compound & symmetry & system & functional & calculated band gap E$_g$ [eV] \\
\hline
C$_{16}$H$_{19}$NO$_3$S & P1 & - & HSE06 hybrid DFT & 3.45 \\
hexagonal Ca3TeSeS & P63mc, No. 186 & - & HSE06 hybrid DFT & 2.14 \\
MnOF & P4$_1$2$_1$2 & - & HSE06 hybrid DFT & 2.13 \\
LiScHf$_4$Zr$_{15}$O$_{39}$ & P1 & - & HSE06 hybrid DFT & 2.18 \\
Ca2LuWO6 & C2/m & - & HSE06 hybrid DFT & 1.45 \\
Ag$_{0.9}$Cu$_{0.1}$AlO$_2$ & R-3m & random mixed crystal & HSE06 hybrid DFT & 2.77 \\
Zn4Cd6SeSTe8 & P1 & -0.5% biaxial strain in the (001) plane & r2SCAN meta-GGA & 1.22 \\
LiBi$_2$Cl$_7$ & P-1 & - & HSE06 hybrid DFT & 4.13 \\